{"formula": "W2Mo", "sg": "#164", "xc": "GGA-PBE", "unit cell volume [Å³]": 48.16, "number of formula units Z": 1}